DFT results

Q: What does r2SCAN meta-GGA give for Ba$_{3}$Pd$_{4}$Al$_{2}$ in C2/m, no. 12?
A: The Ba 5p PDOS per atom integrated over occupied states is 6.0, the centre of gravity of the occupied Ba 5p states with respect to the Fermi energy is -14.00 eV, the Pd 4d PDOS per atom integrated over occupied states is 9.5, the centre of gravity of the occupied Pd 4d states with respect to the Fermi energy is -3.10 eV, the Al 3p PDOS per atom integrated over occupied states is 2.4 and the centre of gravity of the occupied Al 3p states with respect to the Fermi energy is -2.46 eV.

Task: estimate the r2SCAN meta-GGA result for Ca$_{2}$Cu$_{7}$Ga in P$\bar{4}$m2, no. 115.
Answer: Cu 3d PDOS per atom integrated over occupied states 9.8, centre of gravity of the occupied Cu 3d states with respect to the Fermi energy -3.06 eV, Ga 4s PDOS per atom integrated over occupied states 1.5, centre of gravity of the occupied Ga 4s states with respect to the Fermi energy -6.31 eV, Ga 4p PDOS per atom integrated over occupied states 2.8 and centre of gravity of the occupied Ga 4p states with respect to the Fermi energy -3.00 eV

Task: estimate the r²SCAN+rVV10 result for C$_{4}$H$_{7}$NO$_{6}$P$_{2}$S$_{2}$ in P$\bar{1}$, no. 2.
Answer: C 2p PDOS per atom integrated over occupied states 2.8, occupied C 2p band center relative to the valence band maximum -5.22 eV, H 1s PDOS per atom integrated over occupied states 0.5, occupied H 1s band center relative to the valence band maximum -7.39 eV, P 3p PDOS per atom integrated over occupied states 1.2 and occupied P 3p band center relative to the valence band maximum -5.94 eV

Task: estimate the r2SCAN meta-GGA result for SrAg$_{2}$Al$_{5}$ in Immm, no. 71.
Answer: Ag 4d PDOS per atom integrated over occupied states 9.7, centre of gravity of the occupied Ag 4d states with respect to the Fermi energy -6.25 eV, Al 3p PDOS per atom integrated over occupied states 2.4 and centre of gravity of the occupied Al 3p states with respect to the Fermi energy -3.46 eV

Q: What does r2SCAN meta-GGA give for Ca$_{8}$In$_{2}$Ga in C2/m, no. 12?
A: The Ga 4p PDOS per atom integrated over occupied states is 3.8 and the centre of gravity of the occupied Ga 4p states with respect to the Fermi energy is -1.19 eV.

Task: estimate the r2SCAN meta-GGA result for Sc$_{3}$Ni$_{2}$PdGa$_{3}$ in P$\bar{6}$2m, no. 189.
Answer: Sc 3d PDOS per atom integrated over occupied states 1.9, centre of gravity of the occupied Sc 3d states with respect to the Fermi energy -1.99 eV, Ni 3d PDOS per atom integrated over occupied states 8.9, centre of gravity of the occupied Ni 3d states with respect to the Fermi energy -1.93 eV, Pd 4d PDOS per atom integrated over occupied states 9.2 and centre of gravity of the occupied Pd 4d states with respect to the Fermi energy -3.74 eV

Q: What does r²SCAN+rVV10 give for C$_{14}$H$_{14}$CoO$_{7}$ in C2/c, no. 15?
A: The O 2p PDOS per atom integrated over occupied states is 4.9 and the occupied O 2p band center relative to the valence band maximum is -5.34 eV.

Task: estimate the r²SCAN+rVV10 result for C$_{24}$H$_{24}$BN in I$\bar{4}$2m, no. 121.
Answer: C 2p PDOS per atom integrated over occupied states 2.9, occupied C 2p band center relative to the valence band maximum -3.99 eV, H 1s PDOS per atom integrated over occupied states 0.7, occupied H 1s band center relative to the valence band maximum -5.73 eV, B 2p PDOS per atom integrated over occupied states 2.1 and occupied B 2p band center relative to the valence band maximum -2.37 eV